At the SCAN+rVV10 level, HfSi2C3 [Imm2] shows a conventional cell volume (12 atoms) of 142.6 Å³ and a volume per atom of 11.88 Å³.

According to DFT (PBEsol), AgCuAl2 [P4/mmm] has a conventional cell volume (Z = 1) of 58.71 Å³ and a volume per atom of 14.68 Å³.

According to CHGNet 0.3.0 (machine-learned potential), delafossite PdCoO2 has a conventional cell volume (hexagonal axes) of 129.2 Å³ and a number of formula units Z of 3.

At the r²SCAN+rVV10 level, orthorhombic Ge1 Ir1 Sc1 [Pnma, No. 62] shows a conventional cell volume of 198.0 Å³ and a number of atoms in the cell of 12.

At the r²SCAN+rVV10 level, tetragonal Ba1 Mn1 Sn1 [P4/nmm, No. 129] shows a conventional cell volume (Z = 2) of 183.5 Å³.

According to r²SCAN+rVV10, orthorhombic Cu2Mo(NH3)4(CN)8 [Fdd2, No. 43] has a conventional cell volume (Z = 8) of 3282 Å³ and a volume per atom of 11.72 Å³.

According to WC, cubic O6 Sr2 Ti1 Zr1 [Fm-3m, No. 225] has a conventional cell volume of 514.9 Å³, a number of formula units Z of 4 and a volume per atom of 12.87 Å³.

At the PET-OMat-S (machine-learned potential) level, trigonal Al2 Ga4 P1 Sb5 [P3m1, No. 156] shows a conventional cell volume of 340.7 Å³, a number of atoms in the cell of 12 and a volume per atom of 28.39 Å³.